crystal; symmetry; system; method; result
tetragonal V5Mo; #123; -; vdW-DF2; average volume per atom 14.5 Å^3/atom
Sr2ScNpS6; P21/c; -; DFT (r2SCAN); "average Bader charge of Sr 1.57 e; average Bader charge of Sc 1.88 e; average Bader charge of Np 2.05 e; average Bader charge of S -1.18 e"
hexagonal HoRu3B2; #191; -; DFT (r2SCAN); "Drude plasma frequency 4.50 eV; rms Fermi velocity ⟨v_F²⟩^(1/2) 4.16 ×10⁵ m/s; ρλ 11.2 ×10⁻¹⁶ Ω m²; min. plasma freq. 3.94 eV; largest principal value of ω_p 5.45 eV; ρλ product along the best axis 8.79 ×10⁻¹⁶ Ω m²"
orthorhombic Ba2CdBiAs; #36; -; DFT (LDA); average volume per atom 33.8 Å^3/atom
tetragonal TaNbSi2P2; #99; neutral P-site vacancy (next to 1 Nb, 4 P and 4 Ta), 24-atom supercell, elemental reference states; DFT (PBEsol); E_f 2.84 eV
rhombohedral LiMg4PdAu2; #166; -; DFT (r2SCAN); "optical reflectivity R at 450 nm 62 %; optical reflectivity R at 550 nm 57 %; optical reflectivity R at 633 nm 79 %; optical reflectivity R at 650 nm 81 %"
Na2UO4; Pccn; -; hybrid DFT (HSE06); "computed minimum vertical gap between the valence and conduction bands 4.03 eV; computed SOC-corrected band gap 3.37 eV; computed minimum direct band gap with spin-orbit coupling 3.37 eV"
orthorhombic Ga3AlPSb3; #25; -; DFT (PBEsol); average volume per atom 26.3 Å^3/atom